DFT results

Compound & Space group & System & Functional & Remark & Result \\
\hline
RbSr2NbO5 & Immm & - & r²SCAN & - & mean Bader charge (Rb) 0.83 e; mean Bader charge (Sr) 1.58 e; mean Bader charge (Nb) 2.83 e; mean Bader charge (O) -1.36 e \\
Al7S10 & R32 & electrons & r²SCAN + spin-orbit coupling & - & Seebeck coefficient at 900 K (doping 1e+18 per cm³) -678 μV/K; Seebeck coefficient at 900 K (doping 1e+19 per cm³) -480 μV/K; Seebeck coefficient at 900 K (doping 1e+20 per cm³) -282 μV/K; Seebeck coefficient at 900 K (doping 1e+21 per cm³) -89 μV/K \\
Ir$_2$SrGe$_2$ & I4/mmm, tetragonal & (101)-oriented surface, Ge-terminated, with Ir beneath & r²SCAN & - & tensile surface stress averaged over directions -0.7 N/m \\
InZn$_{16}$Zr$_2$ & R3m, rhombohedral & - & r²SCAN & - & shear modulus 65.1 GPa; Young's modulus 162 GPa; Poisson ratio 0.24; density 7.74 g/cm³; hydrostatic bulk modulus 106 GPa; universal anisotropy index 0.01 \\
Ag$_2$IrLa$_8$ & C2/m, monoclinic & - & r²SCAN & - & states at the Fermi level per eV per atom of its element (La 5d) 0.96; states at the Fermi level per eV per atom of its element (La 4f) 0.11; states at the Fermi level per eV per atom of its element (Ir 5d) 0.33; states at the Fermi level per eV per atom of its element (Ag 4d) 0.047 \\
CaSc4Ga5 & P4/mmm & (110) surface, 9.5 Å film & HSE03 & - & calculated band gap 0.00 eV \\
TaTi$_2$B$_6$ & P$\bar{3}$1m, trigonal & point defect Ta$_\text{Ti}^{0}$, supercell of 54 atoms & optB88-vdW & - & density of states within about 0.4 eV of the Fermi level 0.234 states/eV per atom \\
NiNbTe$_5$ & Cmcm, orthorhombic & mobile holes (h⁺) & r²SCAN + spin-orbit coupling & The undoped crystal's own electrons and holes change the coefficient by 10 μV/K or more up to 10²¹ per cm³ at 300 K, up to 10²¹ at 600 K and up to 10²¹ at 900 K, and the second set's often at heavier doping and lower temperature too. Those values, of which some even have their sign reversed, hang on the overlap, and on giving electrons and holes the same relaxation time. r2SCAN can close a real gap. HSE06 gives these bands no gap & highest power factor over relaxation time (900 K) 9.5e-05 ×10¹⁰ W/(m K² s) \\